Calculated properties

With the study of doping limits (r2SCAN, against HSE06's band edges), we obtain for CuAlTeS (space group #9) an n-type dopability limit below the conduction-band minimum (CBM) of 1.35 eV and a p-type Fermi-level pinning energy above the valence-band maximum of -0.05 eV.

Calculations on Ag2CdSiTe4 (space group I-42m) with the study of doping limits (r2SCAN, against HSE06's band edges) yield an n-type dopability limit below the conduction-band minimum (CBM) of 0.59 eV, a p-type Fermi-level pinning energy above the valence-band maximum of 0.07 eV and a lower of the n-type and p-type doping limits of 0.07 eV.

With the study of doping limits (r2SCAN+rVV10, against HSE06's band edges), we obtain for CdIn₄As₄Se (space group #160) an n-type dopability limit below the conduction-band minimum (CBM) of -0.60 eV and a p-type Fermi-level pinning energy above the valence-band maximum of 0.16 eV.

With the study of doping limits (r2SCAN+rVV10, against HSE06's band edges), we obtain for mercury beryllium selenide (Hg₄BeSe₅) (space group #82) an n-type dopability limit below the conduction-band minimum (CBM) of -0.51 eV.

With the study of doping limits (r2SCAN, against HSE06's band edges), we obtain for strontium molybdenum oxide (Sr₃MoO₆) (space group #148) an n-type dopability limit below the conduction-band minimum (CBM) of -0.47 eV, a p-type Fermi-level pinning energy above the valence-band maximum of 1.29 eV and a lower of the n-type and p-type doping limits of -0.47 eV.

With the study of doping limits (r2SCAN, against HSE06's band edges), we obtain for KGe₂N₃ (space group #36) an n-type dopability limit below the conduction-band minimum (CBM) of 0.15 eV, a p-type Fermi-level pinning energy above the valence-band maximum of 0.72 eV and a lower of the n-type and p-type doping limits of 0.15 eV.

Calculations on ordered Mg₀.₅Cd₀.₅GeAs₂ (space group #82) with the study of doping limits (r2SCAN+rVV10, against HSE06's band edges) yield an n-type dopability limit below the conduction-band minimum (CBM) of -0.112 eV and a p-type Fermi-level pinning energy above the valence-band maximum of 0.06 eV.

Calculations on CuIn3Sb2Te2 (space group P-4m2) with the study of doping limits (r2SCAN, against HSE06's band edges) yield an n-type dopability limit below the conduction-band minimum (CBM) of -0.29 eV.